DFT results

formula, symmetry, functional, result
RuIrSi4, R-3m, PET-OMat-S (machine-learned potential), "volume of the conventional unit cell (hexagonal axes, 18 atoms) 279.7 Å³"
LaFeSn, P4/nmm, DFT-r2SCAN, volume of the conventional unit cell (Z = 2) 153.0 Å³
Cd3ZnSe4, R3m, optB88-vdW, volume of the conventional unit cell (hexagonal axes) 670.8 Å³; number of formula units Z 3
Zn3Al, I4/mmm, HISS, volume of the conventional unit cell 123.4 Å³; number of formula units Z 2; volume per atom 15.43 Å³
NbSe2, P6_3/mmc, DFT-r2SCAN, volume of the conventional unit cell 153.5 Å³; number of formula units Z 2
YInN2, P4/mmm, DFT (LDA), volume of the conventional unit cell (Z = 1) 53.07 Å³; volume per atom 13.27 Å³
Bi2Sn3As6, R3m, DFT-HSE06, "volume of the conventional unit cell (hexagonal axes, 33 atoms) 833.4 Å³"
Tl2SrCeS4, P2/m, r²SCAN+rVV10, volume of the conventional unit cell (Z = 1) 221.9 Å³
Bi12AuTa3O28, P1, DFT-HSE06, volume of the conventional unit cell 682.4 Å³; number of formula units Z 1
Co4Al3Si, Im-3m, r²SCAN+rVV10, volume of the conventional unit cell (16 atoms) 175.7 Å³
YBi(AsO4)2, I-4m2, DFT-r2SCAN, volume of the conventional unit cell 328.1 Å³; number of atoms in the cell 24
Sc4ZrN5, C2/m, DFT-r2SCAN, volume of the conventional unit cell 229.8 Å³; number of atoms in the cell 20